DFT results

r2SCAN run on AuInS₂ (space group P6₃/mmc) finished: vibrational Helmholtz energy A_vib at 50 K = 33 meV/atom, vibrational Helmholtz energy A_vib at 100 K = 27 meV/atom, vibrational Helmholtz energy A_vib at 200 K = 5 meV/atom, vibrational Helmholtz energy A_vib at 298 K = -27 meV/atom, vibrational Helmholtz energy A_vib at 600 K = -169 meV/atom, vibrational Helmholtz energy A_vib at 1000 K = -416 meV/atom
r2SCAN+rVV10 run on Ba3Au4As4 (space group C2/m) finished: average atomic basin volume of barium from Bader analysis = 26.2 Å^3, average atomic basin volume of gold from Bader analysis = 25.5 Å^3, average atomic basin volume of arsenic from Bader analysis = 24.5 Å^3